Calculated properties

Task: estimate the r2SCAN result for VFeP (space group F-43m).
Answer: ΔHf -0.64 eV atom⁻¹

Q: What does revPBE give for Al2AsSb (space group P-4m2) ((001) biaxial strain, ε = +2%)?
A: The CBM effective mass is 0.10 m0.

Task: estimate the r²SCAN+rVV10 result for In2Te2S (space group Cc).
Answer: net magnetic moment μ 0.00 μB per atom

Q: What does r²SCAN+U give for RbMnF6 (space group P-1) (remark: the magnetic order is undecided)?
A: The maximum local moment m_max is 1.86 μ_B, the magnetization is 0.20 T and the energy by which FM order is favored over the best competing order is 1 meV per magnetic atom.

Task: estimate the PBE result for hcp Co (space group P63/mmc).
Answer: shear modulus 105 GPa and Young's modulus 270 GPa
In experiments on it, the shear modulus is 77.3 GPa (ε, hcp) and the Young's modulus is 211 GPa (in tension).

Q: What does PBEsol give for InScN2 (space group P3m1)?
A: The V/N is 14.8 Å3/atom.

Task: estimate the r2SCAN result for CoZnGe (space group Imm2).
Answer: V/N 13.9 Å3/atom

Q: What does GW (G0W0@r²SCAN) give for HgAsS3 (space group P-1) (start: r²SCAN)?
A: The calculated E_gap is 2.38 eV.

Q: What does r2SCAN give for KReO4(CO2) (space group C2)?
A: The net magnetic moment μ is 0.00 μB per atom.

Task: estimate the r²SCAN+rVV10 result for La2Bi (space group I4/mmm).
Answer: V/N 33.9 Å3/atom

Q: What does PBE give for CsFe2O3Cl (space group P6322)?
A: The ΔHf is -1.39 eV atom⁻¹.

Task: estimate the MACE-MPA-0 (machine-learned potential) result for GaB2N2P (space group P3m1) (same cell size and shape as AlB2N2P).
Answer: K0 221 GPa